Calculated properties

Cd2Ge2AsP3 (C2, #5) by r²SCAN shifted to the HSE06 gap → refractive index (589 nm, 4° from c) 3.95, n_b(589 nm) 3.96, refractive index at 589 nm nearly normal to the bc plane 4.02
PbTe (lead telluride) (P63/mmc, #194), uniaxial [11-20] strain of +1.6%, laterally clamped by DFT-PBEsol (remark: doubtful: the smearing may have much effect on the result) → lowest Γ-point phonon frequency excluding acoustic modes (imaginary reported as negative) 24.28 cm^-1
HgSnCl6 (mercury tin chloride) (R-3, #148) by SevenNet-l3i5 (machine-learned potential) → lowest Γ-point phonon frequency excluding acoustic modes (imaginary reported as negative) 45.30 cm^-1
Sc6As3PS2 (C2/m, #12) by DFT (r2SCAN) → plasma energy 4.21 eV, RMS Fermi velocity 6.83 ×10⁵ m/s, ρ_0 × λ 19.5 ×10⁻¹⁶ Ω m², minimum plasma frequency 4.15 eV, highest plasma frequency ω_p in any direction 4.25 eV, product of bulk resistivity and mean free path (ρ_0λ) along the optimal axis 18.8 ×10⁻¹⁶ Ω m²
VFeCoIr (Pmmm) by r²SCAN + spin-orbit coupling → m_orb(Co) for M ∥ b 0.060 μB
CdIn2SiAs4 (I-42m, #121) by r²SCAN+rVV10 and r²SCAN (remark: signs depend on the cell's orientation) → piezoelectric stress constant (e14) -0.08 C/m2, piezoelectric stress constant (e36) 0.08 C/m2
a-Hf0.54Sr0.25Nb0.21O1.86 by r²SCAN with HSE06's shift (remark: a learned potential made the glass) → calculated Tauc-plot optical bandgap 4.748 eV, refractive index at a wavelength of 633 nm 1.991
Ca3AlSb3 (calcium aluminum antimonide) (Pnma, #62) by r²SCAN+rVV10 shifted to the HSE06 gap → n_∞ 3.23, high-frequency dielectric constant 10.4, RI at 589 nm 4.30, long-wavelength refractive-index anisotropy 0.063, birefringence Δn at 589 nm 0.478, absorption threshold for vertical transitions at α = 1 μm⁻¹ 1.51 eV